DFT results

## orthorhombic KTl2I3 (space group Immm, orthorhombic)
HSE06 results
computed band gap: 3.3 eV

## monoclinic Ta3As (space group C2/c, monoclinic)
r2SCAN results
nearest neighbours (Ta–As): 2.61 Å

## monoclinic Li4TaVO6 (space group C2, monoclinic)
r2SCAN+U results
Curie Weiss temperature: -3.8 K

## rhombohedral In5Ga2P7 (space group R3m, rhombohedral)
PET-OMAD-S (machine-learned potential) results
elastic constant C44: 29.33 GPa
Poisson's ratio (Hill average): 0.291
Vickers hardness (empirical estimate): 5.012 GPa
longitudinal speed of sound in a polycrystal: 4.934 km/s
transverse speed of sound in a polycrystal: 2.681 km/s
elastic Debye temperature: 309.1 K

## tetragonal Sc4HfAg (space group P4/mmm, tetragonal)
r2SCAN results
resistivity times mean free path along worst axis: 68.1 ×10⁻¹⁶ Ω m²

## Ho2Sc3Se6 (space group C2/m)
r2SCAN+rVV10 results
energy of formation: -2.0 eV per atom

## Pt6CuSb (space group Fm-3m)
SG4 results
Poisson's ratio (Hill average): 0.373
longitudinal speed of sound in a polycrystal: 4.260 km/s
transverse speed of sound in a polycrystal: 1.914 km/s
elastic Debye temperature: 259.6 K

## rhombohedral CaPd4InSn2 (space group R-3m, rhombohedral)
r2SCAN results
elastic constant (C11): 163 GPa
elastic constant (C12): 89.3 GPa
elastic constant (C13): 73.8 GPa
elastic constant (C33): 78.5 GPa
elastic constant (C44): 24.9 GPa
elastic constant (C14): -7.2 GPa

## amorphous Al0.8Pr0.2O1.5 on Si
dielectric-dependent PBE0 results
remark: a learned potential made the glass; this method failed its lab check; 4f levels left out
computed insulator gap: 6.724 eV

## monoclinic AgGaTeSe (space group Cc, monoclinic), F_{Te}
r2SCAN+rVV10 with HSE06 band edges results
transition level above valence band (+1/-1): 0.82 eV
transition level below conduction band (+1/-1): 0.48 eV

## triclinic CsY3In2Se6 (space group P-1, triclinic)
r2SCAN+rVV10 results
volume: 31 Å³ per atom

## GaAl3N4 (space group Pmn21), (010) surface, ending in GaAlN2 over Al2N2, from the bulk band edges
HSE06 results
surface ionization energy: 6.7 eV